{"compound": "Au4BaP2", "space_group": "#166", "method": "PBE", "cell volume (hexagonal axes) [Å³]": 451.3, "number of formula units Z": 3}
{"compound": "TaNb3", "space_group": "Fm-3m", "method": "PBE", "cell volume (16 atoms) [Å³]": 290.9, "volume per atom [Å³]": 18.18}
{"compound": "red copper oxide", "space_group": "#224", "method": "MACE-MPA-0 (machine-learned potential)", "cell volume (6 atoms) [Å³]": 79.05, "volume per atom [Å³]": 13.18}
{"compound": "YRuGa", "space_group": "P-6m2", "method": "PBEsol", "cell volume (3 atoms) [Å³]": 56.74}